DFT results

| compound | space group | method | conventional cell volume [Å³] | number of formula units Z |
|---|---|---|---|---|
| LiMgAgSn | F-43m | WC | 296.6 | 4 |
| MgHgS2 | P4/mmm, No. 123 | PET-OMAD-S (machine-learned potential) | 76.10 | 1 |